Calculated properties

| compound | symmetry | case | method | V/N [Å³/atom] |
|---|---|---|---|---|
| HfTiSbSe₆ | P1̄, #2 | - | r2SCAN+rVV10 | 25.6 |
| Sb3Se4 | P63/m | - | r²SCAN | 28.5 |
| V7Co | Pm-3 | - | r²SCAN | 12.9 |
| SrAg₂GaSn | Imm2, #44 | - | GGA-PBEsol | 22.7 |
| Ag₃SiI₂F₆ | C2/m, #12 | - | r²SCAN | 18.4 |
| vacancy-ordered double perovskite Cs2SnBr6 | Fm-3m | - | DFT-LDA | 32.1 |
| Ti2GeO5 | Imma | - | r2SCAN+U+rVV10 | 11.9 |
| Cs₃Rb₅(SH)₄I₄ | P4, #75 | - | r2SCAN+rVV10 | 31.7 |
| Na₂ZnO₂ | P2₁/c, #14 | - | HSE | 13.1 |
| LiCu₃ | Pm3̄m, #221 | - | GGA-PBEsol | 11.6 |
| Nb2AsP | Cm | - | rev-vdW-DF2 | 17.0 |
| Bi3SbS2Te4 | R3m | -2.4% biaxial strain in the (0001) plane | rev-vdW-DF2 | 30.4 |
| Ba₉Sb₃N₂ | P3̄m1, #164 | - | r2SCAN+rVV10 | 34.8 |
| VRuCoSi₃ | R3m, #160 | +1% isotropic strain within the (0001) plane | GGA-PBEsol | 14.0 |
| SrPd4O8 | R-3m | - | GGA-PBEsol | 14.8 |
| KTl | Cmce, #64 | - | r²SCAN | 40.1 |
| Al5Sb3Se3 | Pmm2 | - | PET-OMat-S (machine-learned potential) | 29.3 |
| Al₂Te₃ | I4₁md, #109 | ε_[110] = +3.6%, uniaxial | r²SCAN | 36.2 |
| Ti₅W₄Al | P4/mmm, #123 | - | DFT-LDA | 15.3 |
| Zr₂WN₄ | P1̄, #2 | - | HSE | 12.4 |
| Rb₂NbCl₆ | Fm3̄m, #225 | - | AM05 | 29.0 |
| PuBrF | P4/nmm, #129 | - | r²SCAN | 21.2 |
| LiAsSeS | Pm | - | r²SCAN | 20.9 |
| Pb₂HgUO₈ | Pmmm, #47 | - | r²SCAN | 14.7 |
| SiC₂N₂O₆F₆ | P3̄m1, #164 | - | r2SCAN+rVV10 | 17.5 |
| HfNiTi₂Si₄ | Pm, #6 | - | mBEEF | 14.9 |
| Ta₃W₂Ru | Cmmm, #65 | - | GGA-PBEsol | 16.2 |
| In₃Se₄ | Fd3̄m, #227 | - | r2SCAN+rVV10 | 27.2 |
| Tl2MnBr3F | Immm | - | r2SCAN+U+rVV10 | 27.1 |
| Y₂ThRu₆ | C2/c, #15 | - | GGA-PBEsol | 17.6 |
| Ti2N2O | C2/m | - | GGA-PBEsol | 10.7 |
| Li₃UF₆ | Cmcm, #63 | - | r2SCAN+U | 10.6 |